| crystal | space group | system | functional | remark | calculated band gap [eV] |
|---|---|---|---|---|---|
| Ba2Mn2O5 | C2 | - | HSE06 | - | 2.9 |
| In4SeS3 | Pm | - | r2SCAN+D3(BJ) | - | 1.1 |
| RbLa2Br7 | Cmmm | - | HSE06 | - | 4.3 |
| Al4N2PAs | Amm2 | - | HSE06 | - | 0.0 |
| RhPdNi2Ge2 | P4mm | uniaxially strained by +1.5% along [100] | LDA | - | 0.0 |
| Cd6SSe2Te3 | P3m1 | - | HSE06 | - | 1.0 |
| MoPt3Te8 | C2/m | - | BEEF-vdW | - | 0.0 |
| LuMn2Ge2 | I4/mmm | - | r²SCAN | - | 0.0 |
| Na2PrErSe4 | P2/m | - | HSE06 | 4f levels left out | 2.5 |
| monoclinic CaC2-II | - | - | HSE06@PBE | - | 3.2 |
| C7H5ClO2Ru | P2_1/c | - | HSE06 | - | 4.1 |
| KCuOsCl6 | C2 | - | HSE06 | - | 1.0 |